DFT results

formula, space group, functional, energy relative to the composition-weighted average of ScN and AlN in their Fm-3m forms [meV per atom]
cubic Sc3AlN4, Pm-3m, PET-OMAD-S (machine-learned potential), 126.3